DFT results

crystal, space group, method, result
CaRh₂As₂, I4/mmm, r2SCAN, unscreened plasma frequency 3.05 eV; rms electron group velocity at E_F 3.66 ×10⁵ m/s; electrical resistivity times electron MFP 21.6 ×10⁻¹⁶ Ω m²; minimum plasma frequency 2.63 eV; highest plasma frequency ω_p in any direction 3.74 eV; resistivity × MFP along the best axis 18.0 ×10⁻¹⁶ Ω m²
CoPt₅, C2/m, r2SCAN, unscreened plasma frequency 6.32 eV; rms electron group velocity at E_F 5.22 ×10⁵ m/s; electrical resistivity times electron MFP 7.27 ×10⁻¹⁶ Ω m²; minimum plasma frequency 5.36 eV; highest plasma frequency ω_p in any direction 7.26 eV; resistivity × MFP along the best axis 5.54 ×10⁻¹⁶ Ω m²
FeZn3, Pm-3m, r2SCAN, unscreened plasma frequency 6.97 eV; rms electron group velocity at E_F 8.33 ×10⁵ m/s; electrical resistivity times electron MFP 10.7 ×10⁻¹⁶ Ω m²; spin polarization P of the electric current 78 %
La₅Cu₂, C2/c, r2SCAN, unscreened plasma frequency 1.97 eV; rms electron group velocity at E_F 2.08 ×10⁵ m/s; electrical resistivity times electron MFP 28.7 ×10⁻¹⁶ Ω m²; minimum plasma frequency 1.87 eV; highest plasma frequency ω_p in any direction 2.04 eV; resistivity × MFP along the best axis 26.2 ×10⁻¹⁶ Ω m²
Zr₂Mn₃Ni₄, C2/m, r2SCAN, unscreened plasma frequency 1.69 eV; rms electron group velocity at E_F 1.47 ×10⁵ m/s; electrical resistivity times electron MFP 27.9 ×10⁻¹⁶ Ω m²; minimum plasma frequency 1.49 eV; highest plasma frequency ω_p in any direction 1.98 eV; resistivity × MFP along the best axis 21.1 ×10⁻¹⁶ Ω m²
Zr₅Zn, Cmmm, r2SCAN, unscreened plasma frequency 2.85 eV; rms electron group velocity at E_F 2.80 ×10⁵ m/s; electrical resistivity times electron MFP 18.1 ×10⁻¹⁶ Ω m²; minimum plasma frequency 2.72 eV; highest plasma frequency ω_p in any direction 3.08 eV; resistivity × MFP along the best axis 16.6 ×10⁻¹⁶ Ω m²
Mg₂Pt₃Sb, R-3m, r2SCAN, unscreened plasma frequency 5.58 eV; rms electron group velocity at E_F 7.92 ×10⁵ m/s; electrical resistivity times electron MFP 13.8 ×10⁻¹⁶ Ω m²; minimum plasma frequency 3.72 eV; highest plasma frequency ω_p in any direction 8.10 eV; resistivity × MFP along the best axis 7.15 ×10⁻¹⁶ Ω m²
LaCu2As2O4Te2, C2/m, r2SCAN, unscreened plasma frequency 1.90 eV; rms electron group velocity at E_F 3.86 ×10⁵ m/s; electrical resistivity times electron MFP 53.4 ×10⁻¹⁶ Ω m²; minimum plasma frequency 0.11 eV; highest plasma frequency ω_p in any direction 2.46 eV; resistivity × MFP along the best axis 31.3 ×10⁻¹⁶ Ω m²
Ba₂Pd₇, R-3m, r2SCAN, unscreened plasma frequency 2.53 eV; rms electron group velocity at E_F 2.67 ×10⁵ m/s; electrical resistivity times electron MFP 25.7 ×10⁻¹⁶ Ω m²; minimum plasma frequency 2.21 eV; highest plasma frequency ω_p in any direction 2.67 eV; resistivity × MFP along the best axis 23.5 ×10⁻¹⁶ Ω m²
Sr₅Pd₂, C2/c, r2SCAN, unscreened plasma frequency 1.99 eV; rms electron group velocity at E_F 3.20 ×10⁵ m/s; electrical resistivity times electron MFP 41.8 ×10⁻¹⁶ Ω m²; minimum plasma frequency 1.68 eV; highest plasma frequency ω_p in any direction 2.24 eV; resistivity × MFP along the best axis 34.4 ×10⁻¹⁶ Ω m²
Mg₈Rh₂Ag, C2/m, r2SCAN, unscreened plasma frequency 4.90 eV; rms electron group velocity at E_F 7.33 ×10⁵ m/s; electrical resistivity times electron MFP 15.6 ×10⁻¹⁶ Ω m²; minimum plasma frequency 4.63 eV; highest plasma frequency ω_p in any direction 5.04 eV; resistivity × MFP along the best axis 14.4 ×10⁻¹⁶ Ω m²
Hf₄C₂SeS, P-6m2, r2SCAN, unscreened plasma frequency 3.20 eV; rms electron group velocity at E_F 6.54 ×10⁵ m/s; electrical resistivity times electron MFP 33.5 ×10⁻¹⁶ Ω m²; minimum plasma frequency 2.52 eV; highest plasma frequency ω_p in any direction 3.49 eV; resistivity × MFP along the best axis 28.1 ×10⁻¹⁶ Ω m²
NbRh₂Ir, P4/mmm, r2SCAN, unscreened plasma frequency 5.73 eV; rms electron group velocity at E_F 6.58 ×10⁵ m/s; electrical resistivity times electron MFP 10.4 ×10⁻¹⁶ Ω m²; minimum plasma frequency 5.65 eV; highest plasma frequency ω_p in any direction 5.89 eV; resistivity × MFP along the best axis 9.92 ×10⁻¹⁶ Ω m²
Zr₂GaSn, P2₁/m, r2SCAN, unscreened plasma frequency 3.40 eV; rms electron group velocity at E_F 4.70 ×10⁵ m/s; electrical resistivity times electron MFP 20.5 ×10⁻¹⁶ Ω m²; minimum plasma frequency 2.46 eV; highest plasma frequency ω_p in any direction 4.49 eV; resistivity × MFP along the best axis 11.8 ×10⁻¹⁶ Ω m²
Ba₂MgRh, R3m, r2SCAN+rVV10, unscreened plasma frequency 2.46 eV; rms electron group velocity at E_F 3.60 ×10⁵ m/s; electrical resistivity times electron MFP 31.5 ×10⁻¹⁶ Ω m²; minimum plasma frequency 2.28 eV; highest plasma frequency ω_p in any direction 2.54 eV; resistivity × MFP along the best axis 29.3 ×10⁻¹⁶ Ω m²
La₂AlSn, Amm2, r2SCAN, unscreened plasma frequency 2.47 eV; rms electron group velocity at E_F 3.93 ×10⁵ m/s; electrical resistivity times electron MFP 34.4 ×10⁻¹⁶ Ω m²; minimum plasma frequency 1.67 eV; highest plasma frequency ω_p in any direction 3.47 eV; resistivity × MFP along the best axis 17.8 ×10⁻¹⁶ Ω m²
NbFeGe, P-62m, r2SCAN, unscreened plasma frequency 1.80 eV; rms electron group velocity at E_F 1.84 ×10⁵ m/s; electrical resistivity times electron MFP 30.4 ×10⁻¹⁶ Ω m²; minimum plasma frequency 1.49 eV; highest plasma frequency ω_p in any direction 2.29 eV; resistivity × MFP along the best axis 19.7 ×10⁻¹⁶ Ω m²
Ca₃RhIn₂, C2/c, r2SCAN, unscreened plasma frequency 2.51 eV; rms electron group velocity at E_F 3.99 ×10⁵ m/s; electrical resistivity times electron MFP 33.3 ×10⁻¹⁶ Ω m²; minimum plasma frequency 2.13 eV; highest plasma frequency ω_p in any direction 2.93 eV; resistivity × MFP along the best axis 27.3 ×10⁻¹⁶ Ω m²
Ag₆(BO₄)(SO₄), I4₁/amd, r2SCAN, unscreened plasma frequency 0.81 eV; rms electron group velocity at E_F 1.07 ×10⁵ m/s; electrical resistivity times electron MFP 93.1 ×10⁻¹⁶ Ω m²; minimum plasma frequency 0.65 eV; highest plasma frequency ω_p in any direction 1.05 eV; resistivity × MFP along the best axis 73.1 ×10⁻¹⁶ Ω m²
CaY₂Au₄Al, R-3m, r2SCAN, unscreened plasma frequency 3.68 eV; rms electron group velocity at E_F 4.86 ×10⁵ m/s; electrical resistivity times electron MFP 19.8 ×10⁻¹⁶ Ω m²; minimum plasma frequency 3.63 eV; highest plasma frequency ω_p in any direction 3.79 eV; resistivity × MFP along the best axis 18.6 ×10⁻¹⁶ Ω m²
Ti₃Cu₄Ga₄, Immm, r2SCAN, unscreened plasma frequency 2.68 eV; rms electron group velocity at E_F 3.01 ×10⁵ m/s; electrical resistivity times electron MFP 23.1 ×10⁻¹⁶ Ω m²; minimum plasma frequency 1.31 eV; highest plasma frequency ω_p in any direction 3.97 eV; resistivity × MFP along the best axis 11.6 ×10⁻¹⁶ Ω m²
Mg₅Au₄Zn₄, I4/m, r2SCAN, unscreened plasma frequency 5.57 eV; rms electron group velocity at E_F 8.96 ×10⁵ m/s; electrical resistivity times electron MFP 15.3 ×10⁻¹⁶ Ω m²; minimum plasma frequency 4.98 eV; highest plasma frequency ω_p in any direction 6.59 eV; resistivity × MFP along the best axis 11.4 ×10⁻¹⁶ Ω m²
CaMg₂Zn₂Ga₂, R-3m, r2SCAN, unscreened plasma frequency 4.39 eV; rms electron group velocity at E_F 8.06 ×10⁵ m/s; electrical resistivity times electron MFP 21.1 ×10⁻¹⁶ Ω m²; minimum plasma frequency 3.34 eV; highest plasma frequency ω_p in any direction 4.83 eV; resistivity × MFP along the best axis 18.2 ×10⁻¹⁶ Ω m²
Ca₂Cu₂Al, C2/c, r2SCAN, unscreened plasma frequency 3.79 eV; rms electron group velocity at E_F 4.17 ×10⁵ m/s; electrical resistivity times electron MFP 16.1 ×10⁻¹⁶ Ω m²; minimum plasma frequency 3.04 eV; highest plasma frequency ω_p in any direction 4.84 eV; resistivity × MFP along the best axis 10.5 ×10⁻¹⁶ Ω m²
Hf4Co7Si6, Im-3m, r2SCAN, unscreened plasma frequency 1.43 eV; rms electron group velocity at E_F 1.76 ×10⁵ m/s; electrical resistivity times electron MFP 44.5 ×10⁻¹⁶ Ω m²; spin polarization P of the electric current 81 %
ScSe₃, Cmcm, r2SCAN+rVV10, unscreened plasma frequency 7.00 eV; rms electron group velocity at E_F 16.1 ×10⁵ m/s; electrical resistivity times electron MFP 16.3 ×10⁻¹⁶ Ω m²; minimum plasma frequency 0.50 eV; highest plasma frequency ω_p in any direction 8.60 eV; resistivity × MFP along the best axis 10.8 ×10⁻¹⁶ Ω m²
Na₂Ni₂TiS₄, C2/m, r2SCAN, unscreened plasma frequency 1.75 eV; rms electron group velocity at E_F 2.29 ×10⁵ m/s; electrical resistivity times electron MFP 39.8 ×10⁻¹⁶ Ω m²; minimum plasma frequency 0.71 eV; highest plasma frequency ω_p in any direction 2.36 eV; resistivity × MFP along the best axis 23.3 ×10⁻¹⁶ Ω m²
ScTi₃Co₄, P4/mmm, r2SCAN, unscreened plasma frequency 4.14 eV; rms electron group velocity at E_F 4.49 ×10⁵ m/s; electrical resistivity times electron MFP 13.4 ×10⁻¹⁶ Ω m²; minimum plasma frequency 4.11 eV; highest plasma frequency ω_p in any direction 4.19 eV; resistivity × MFP along the best axis 13.4 ×10⁻¹⁶ Ω m²
Sc2ZnIn5, Amm2, r2SCAN, unscreened plasma frequency 4.46 eV; rms electron group velocity at E_F 6.47 ×10⁵ m/s; electrical resistivity times electron MFP 17.1 ×10⁻¹⁶ Ω m²; minimum plasma frequency 4.31 eV; highest plasma frequency ω_p in any direction 4.55 eV; resistivity × MFP along the best axis 15.7 ×10⁻¹⁶ Ω m²
Sc3Rh, Immm, r2SCAN, unscreened plasma frequency 4.03 eV; rms electron group velocity at E_F 3.91 ×10⁵ m/s; electrical resistivity times electron MFP 12.5 ×10⁻¹⁶ Ω m²; minimum plasma frequency 3.65 eV; highest plasma frequency ω_p in any direction 4.61 eV; resistivity × MFP along the best axis 10.6 ×10⁻¹⁶ Ω m²
SrRh₆SbAs₃, P-6m2, r2SCAN, unscreened plasma frequency 2.84 eV; rms electron group velocity at E_F 3.20 ×10⁵ m/s; electrical resistivity times electron MFP 21.1 ×10⁻¹⁶ Ω m²; minimum plasma frequency 2.79 eV; highest plasma frequency ω_p in any direction 2.94 eV; resistivity × MFP along the best axis 19.6 ×10⁻¹⁶ Ω m²
CaZrNi2, P4/mmm, r2SCAN, unscreened plasma frequency 4.34 eV; rms electron group velocity at E_F 4.58 ×10⁵ m/s; electrical resistivity times electron MFP 12.6 ×10⁻¹⁶ Ω m²; minimum plasma frequency 3.49 eV; highest plasma frequency ω_p in any direction 4.71 eV; resistivity × MFP along the best axis 11.3 ×10⁻¹⁶ Ω m²